Simulation summary

Mg6IrAg5 (Immm) | r²SCAN | ρ × λ (worst axis): 15.2 ×10⁻¹⁶ Ω m²
niobium cobalt platinum silicide NbCoPtSi2 (#119) | PBEsol | compression modulus: 218 GPa
C10HgMn2O10 (#2) | HSE06 | calculated VBM–CBM gap: 3.76 eV
Rh-Pt compound RhPt5 (#123) | PBEsol+DMFT | largest screened d-shell local moment in the paramagnetic phase: 0.254 Bohr magnetons | maximum short-time (τ = 0) d-shell moment: 1.298 Bohr magnetons | ratio of the quasiparticle effective mass to the band mass: 1.073
CuAu3(100)/SrN2O6(100) interface | r²SCAN+rVV10 with HSE06 band edges (remark: this method failed a lab check: a barrier's change between two metals on one substrate) | Φ_Bn: 1.14 eV | Φ_Bp: 4.64 eV
rubidium protactinium plutonium sulfide Rb3PaPu2S6 (#12) | r²SCAN+rVV10 | N(E_F): 0.65 per eV per atom
thallium(III) sulfide (#36) | r²SCAN | mean atomic volume: 27.1 Å3/atom
In2Ga3P5 (I-4m2), neutral P vacancy (next to 4 Ga), 30-atom cell, from the pure elements | LDA (remark: doubtful: it includes the strain energy of another functional's geometry) | ΔE_f: 3.74 eV